formula & symmetry & functional & result \\
\hline
aluminum niobate & P2/c & r2SCAN & average on-site harmonic force constant for aluminum 269 N/m; average on-site harmonic force constant for niobium 506 N/m; average on-site harmonic force constant for oxygen 254 N/m \\
Ti₂PbC MAX phase & - & r2SCAN & average on-site harmonic force constant for titanium 199 N/m; average on-site harmonic force constant for lead 118 N/m; average on-site harmonic force constant for carbon 219 N/m \\
NaCoF3 & Cmcm & r2SCAN+U & average on-site harmonic force constant for sodium 52 N/m; average on-site harmonic force constant for cobalt 216 N/m; average on-site harmonic force constant for fluorine 99 N/m \\
ZnInCrSe4 & Imma & r2SCAN & average on-site harmonic force constant for zinc 78 N/m; average on-site harmonic force constant for indium 121 N/m; average on-site harmonic force constant for chromium 149 N/m; average on-site harmonic force constant for selenium 122 N/m \\